Computed values

| Crystal | Symmetry | Method | Result |
|---|---|---|---|
| SnAu2Mn6 | P4/mmm | DFT-r2SCAN | unit cell volume 293.2 Å³; number of atoms in the cell 18 |
| SrCO3 | R3m | r2SCAN+rVV10 | volume of the unit cell (hexagonal axes) 187.1 Å³; number of atoms in the cell 15 |
| LiNaS2 | I-4m2 | vdW-DF3-opt1 | unit-cell volume 201.8 Å³; number of formula units Z 2 |
| Zn2HgBeS3Se | Cm | PET-OMat-S (machine-learned potential) | cell volume (Z = 2) 336.8 Å³; volume per atom 21.05 Å³ |
| C6H16I2N2Pd | C2/c | r2SCAN+rVV10 | cell volume (108 atoms) 1150 Å³ |
| Ge2Sc2Te5 | P-3m1 | DFT (LDA) | cell volume (9 atoms) 244.1 Å³ |
| Ca3MgO4 | Cmmm | DFT (LDA) | unit cell volume (16 atoms) 195.2 Å³; volume per atom 12.20 Å³ |
| Zn2SSe | R3m | DFT-PBE | unit cell volume (hexagonal axes) 261.2 Å³; number of formula units Z 3 |
| AlInAsP | P2221 | PET-MAD-S 1.6 (machine-learned potential) | unit-cell volume 193.8 Å³; number of formula units Z 2 |
| CuPbO2Cl | Cmcm | r2SCAN+rVV10 | volume of the conventional unit cell (20 atoms) 347.2 Å³ |
| MoHfS4 | C2/c | r2SCAN+rVV10 | volume of the unit cell 481.8 Å³; number of formula units Z 4; volume per atom 20.07 Å³ |
| GaAg2Mg6 | Immm | DFT-r2SCAN | unit cell volume 736.9 Å³; number of formula units Z 4; volume per atom 20.47 Å³ |
| TaMoN2 | P-3m1 | DFT-PBEsol | cell volume V (Z = 1) 40.85 Å³ |
| Ru5MgSc6 | Immm | DFT-r2SCAN | conventional cell volume 408.7 Å³; number of atoms in the cell 24 |
| Ca4NaB3N6 | Im-3m | rVV10 | unit cell volume 382.9 Å³; number of formula units Z 2 |
| GaIn7Sb5As3 | P3m1 | DFT-PBEsol | volume of the conventional unit cell 504.4 Å³; number of atoms in the cell 16 |
| In2Li3 | R-3m | SevenNet-0 (machine-learned potential) | conventional cell volume (hexagonal axes, Z = 3) 287.1 Å³ |
| chalcopyrite MnGeAs2 | - | r2SCAN+D3 | unit cell volume (16 atoms) 368.5 Å³; volume per atom 23.03 Å³ |
| Nb2CN | P4/mmm | DFT-PBE | unit cell volume (Z = 1) 44.06 Å³ |
| ZnCaO2 | R-3m | MACE-MPA-0 (machine-learned potential) | cell volume V (hexagonal axes, 12 atoms) 144.4 Å³; volume per atom 12.03 Å³ |
| LaAgOS | I-4m2 | SevenNet-l3i5 (machine-learned potential) | cell volume V (16 atoms) 327.8 Å³ |
| Nb11WB12 | Pm | DFT-r2SCAN | conventional cell volume (24 atoms) 271.9 Å³ |
| UPbRb2O6 | Fm-3m | DFT-r2SCAN | cell volume V 626.8 Å³; number of atoms in the cell 40 |
| Cs2Y2UTe6 | C2/m | r2SCAN+rVV10 | unit cell volume (22 atoms) 919.4 Å³ |
| TiGe2TaO6 | P4/mmm | DFT-PBEsol | volume of the conventional unit cell (Z = 1) 121.3 Å³ |
| LaTi6N9 | P-31m | DFT-r2SCAN | unit cell volume 196.5 Å³; number of formula units Z 1; volume per atom 12.28 Å³ |
| PbIn2CdO6 | R3 | SCAN+rVV10 | unit cell volume (hexagonal axes, 30 atoms) 397.2 Å³ |
| MgZnSSe | R3m | PET-OMat-S+D3(BJ) (machine-learned potential) | unit cell volume (hexagonal axes) 270.1 Å³; number of atoms in the cell 12 |
| TeMoO6 | I4/m | DFT-PBE | unit cell volume (Z = 2) 214.9 Å³ |
| NbN | Fm-3m | revPBE | volume of the conventional unit cell 86.99 Å³; number of atoms in the cell 8 |
| Al2Zr2Sc4SiC | I4/mmm | PET-OMat-S (machine-learned potential) | cell volume 421.5 Å³; number of formula units Z 2 |
| Ti2N2O | Cmc21 | SevenNet-0 (machine-learned potential) | cell volume (20 atoms) 329.7 Å³ |